[r²SCAN] ZnNi in I4₁/amd, #141: ΔE_f = -0.16 eV atom⁻¹